Simulation summary

PBE gives Ce₂OsIr₂Pd (C2/m) a unit cell volume (12 atoms) of 223.0 Å³.
SevenNet-l3i5 (machine-learned potential) gives L11 NiCu (R-3m) a unit cell volume (hexagonal axes, 6 atoms) of 67.20 Å³ and a volume per atom of 11.20 Å³.
r²SCAN gives Pb₂SnSe₂Te (I4/mmm) a unit cell volume of 365.1 Å³ and a number of formula units Z of 2.
SG4 gives FrCsKLaI₆ (F-43m) a unit cell volume of 2140 Å³, a number of atoms in the cell of 40 and a volume per atom of 53.50 Å³.
PET-MAD-S 1.6 (machine-learned potential) gives Cs₂SeF₂Br₄ (I4/mmm) a unit cell volume (Z = 2) of 590.7 Å³.
HSEsol gives Pb₄SiGe₃ (R3m) a unit cell volume (hexagonal axes) of 698.0 Å³ and a number of formula units Z of 3.
PBEsol gives ScAlPAs (I4₁md) a unit cell volume (Z = 4) of 292.3 Å³ and a volume per atom of 18.27 Å³.
r2SCAN+rVV10 predicts that silver(II) hexafluoroantimonate (AgSb₂F₁₂) (P-1) has a unit cell volume (15 atoms) of 205.1 Å³ and a volume per atom of 13.67 Å³.
r²SCAN gives AcGaGe (P-3m1) a unit cell volume of 155.2 Å³ and a number of formula units Z of 2.
PET-MAD-S 1.6+D3(BJ) (machine-learned potential) predicts that Ga₃Al₂Sb₅ (I-4m2) has a unit cell volume of 573.8 Å³, a number of formula units Z of 2 and a volume per atom of 28.69 Å³.
r2SCAN+rVV10 predicts that Sr₃Er₂UAs₆ (C2/m) has a unit cell volume of 641.0 Å³ and a number of atoms in the cell of 24.
r²SCAN predicts that Zr₅Sb₃N (P6₃/mcm) has a unit cell volume of 354.8 Å³ and a number of atoms in the cell of 18.
PET-MAD-S 1.6+D3(BJ) (machine-learned potential) predicts that TeAsI (P3m1) has a unit cell volume of 96.05 Å³ and a number of formula units Z of 1.
PBEsol predicts that Ti2AlN (C2/m) has a unit cell volume (Z = 2) of 103.8 Å³ and a volume per atom of 12.98 Å³.
r2SCANh gives Mg₁₆TiSn₇Ge₈P₃₂ (I-4) a unit cell volume (128 atoms) of 2980 Å³.
r²SCAN predicts that Y₃Mn₂Ru₄ (P-1) has a unit cell volume (18 atoms) of 322.7 Å³.
r2SCAN+rVV10 gives C15 LaRu2 (Fd-3m) a unit cell volume of 447.8 Å³ and a number of atoms in the cell of 24.
HSE06 predicts that Y₂MgAl (P4/mmm) has a unit cell volume (4 atoms) of 101.2 Å³ and a volume per atom of 25.31 Å³.
r²SCAN predicts that LaTi₂PtAl₅ (P4mm) has a unit cell volume of 165.3 Å³ and a number of formula units Z of 1.
r²SCAN gives Zr₂TiC₂ (P4/mbm) a unit cell volume (Z = 2) of 130.9 Å³.
r2SCAN+rVV10 predicts that KNaCdTe₂ (Pnma) has a unit cell volume (20 atoms) of 651.2 Å³.
r2SCANh gives TiS2 (P21/c) a unit cell volume (12 atoms) of 213.7 Å³.
r²SCAN gives TlCu2Te2 (I4/mmm) a unit cell volume (Z = 2) of 250.1 Å³.
PBEsol+D3(BJ) predicts that NaHF2 (R-3m) has a unit cell volume (hexagonal axes) of 139.4 Å³ and a number of formula units Z of 3.